Task: estimate the DFT (PBE) result for scheelite-type silver(I) perrhenate.
Answer: conventional cell volume 359.4 Å³, number of atoms in the cell 24 and volume per atom 14.98 Å³

Q: What does PET-OMat-S (machine-learned potential) give for Cs$_{6}$PAs in P$\bar{6}$m2?
A: The unit cell volume is 399.1 Å³, the number of formula units Z is 1 and the volume per atom is 49.89 Å³.

Task: estimate the r2SCAN meta-GGA result for IrFe$_{2}$Si in P$\bar{4}$3m.
Answer: conventional cell volume (16 atoms) 193.3 Å³

Task: estimate the DFT (PBE) result for zirconium monogermanide in Cmcm.
Answer: unit cell volume (8 atoms) 173.9 Å³

Task: estimate the r2SCAN+U result for ScMo$_{3}$O$_{8}$H in P6$_{3}$mc.
Answer: unit-cell volume 289.4 Å³ and number of atoms in the cell 26

Task: estimate the r2SCAN meta-GGA result for VBaO$_{3}$ in Pm$\bar{3}$m.
Answer: cell volume 60.95 Å³, number of formula units Z 1 and volume per atom 12.19 Å³

Task: estimate the PET-OMat-S (machine-learned potential) result for CuIrMoV in Pmmm.
Answer: cell volume V 55.02 Å³, number of atoms in the cell 4 and volume per atom 13.76 Å³

Q: What does PET-OMAD-S (machine-learned potential) give for SnSi3Ge6 in Cm?
A: The cell volume is 457.4 Å³, the number of formula units Z is 2 and the volume per atom is 22.87 Å³.

Q: What does PET-OMAD-S (machine-learned potential) give for Cs3AuS in P63/mmc?
A: The conventional cell volume is 486.3 Å³ and the number of formula units Z is 2.

Q: What does DFT (PBEsol) give for Cu$_{9}$AlPt$_{2}$ in P4/mmm?
A: The unit cell volume (Z = 1) is 147.4 Å³.

Q: What does DFT (PBEsol) give for TiSn2 in I4/mcm?
A: The volume of the conventional unit cell (Z = 4) is 259.7 Å³.

Task: estimate the r2SCAN meta-GGA result for Zn$_{2}$AuPtSr$_{2}$Si$_{4}$ in C222.
Answer: unit cell volume (20 atoms) 375.7 Å³ and volume per atom 18.78 Å³

Q: What does HSE06 hybrid DFT give for Ni$_{4}$Pt$_{3}$Fe$_{2}$ in C2/m?
A: The volume of the unit cell (Z = 2) is 237.3 Å³.

Q: What does DFT (PBE) give for PrNi4C4 in P42/n?
A: The cell volume (18 atoms) is 191.2 Å³ and the volume per atom is 10.62 Å³.

Q: What does SevenNet-0 (machine-learned potential) give for NiPtGeSi in Pmn2$_{1}$?
A: The unit cell volume is 116.1 Å³, the number of atoms in the cell is 8 and the volume per atom is 14.52 Å³.

Q: What does PET-MAD-S 1.6 (machine-learned potential) give for Cu$_{3}$Au in I4/mmm?
A: The cell volume V is 105.1 Å³, the number of formula units Z is 2 and the volume per atom is 13.14 Å³.

Task: estimate the r2SCAN meta-GGA result for γ-copper monochloride.
Answer: conventional cell volume (Z = 4) 153.8 Å³

Q: What does DFT (PBEsol) give for CdMg2Te3 in Cc?
A: The cell volume (24 atoms) is 806.8 Å³.

Task: estimate the PET-MAD-S 1.6 (machine-learned potential) result for TiSiC2 in P3m1.
Answer: unit cell volume (Z = 1) 46.85 Å³

Q: What does vdW-DF3-opt2 give for Nb3Sb in Pm-3n?
A: The unit cell volume is 145.9 Å³ and the number of atoms in the cell is 8.

Q: What does r2SCAN meta-GGA give for In$_{2}$Mg$_{2}$BaN$_{4}$ in P6$_{3}$/mmc?
A: The unit-cell volume is 278.6 Å³ and the number of atoms in the cell is 18.

Task: estimate the r2SCAN meta-GGA result for CuPt-ordered GaAlAs2 in R3m.
Answer: unit cell volume (hexagonal axes, 12 atoms) 273.7 Å³

Task: estimate the r2SCAN meta-GGA result for BaZn3S4 in P2.
Answer: volume of the unit cell (Z = 1) 196.8 Å³ and volume per atom 24.60 Å³

Q: What does r2SCAN+rVV10 give for C$_{14}$H$_{14}$N$_{2}$O$_{6}$Sn in C2/c?
A: The cell volume V (148 atoms) is 1443 Å³.

Q: What does r2SCAN+rVV10 give for LaI2F in P63/mmc?
A: The unit-cell volume is 249.1 Å³ and the number of atoms in the cell is 8.

Q: What does RPBE give for RuWSi in F$\bar{4}$3m?
A: The unit cell volume (12 atoms) is 200.0 Å³.

Q: What does DFT (PBEsol) give for KIBr2 in R-3m?
A: The unit cell volume (hexagonal axes) is 576.7 Å³ and the number of formula units Z is 3.

Task: estimate the WC result for Ni$_{2}$CoTi in P4/mmm.
Answer: volume of the unit cell (Z = 1) 44.81 Å³

Task: estimate the WC result for Al$_{3}$PdMg$_{3}$Ge$_{2}$ in P$\bar{6}$2m.
Answer: unit cell volume 158.5 Å³ and number of formula units Z 1

Q: What does optPBE-vdW give for TiCa$_{2}$O$_{4}$ in I4/mmm?
A: The unit cell volume is 178.1 Å³ and the number of atoms in the cell is 14.

Task: estimate the r2SCAN+rVV10 result for Hf$_{4}$InS$_{8}$ in R$\bar{3}$m.
Answer: unit-cell volume (hexagonal axes) 991.0 Å³ and number of formula units Z 3

Q: What does rev-vdW-DF2 give for ReWTe$_{4}$ in P$\bar{6}$m2?
A: The unit-cell volume (Z = 1) is 154.2 Å³ and the volume per atom is 25.70 Å³.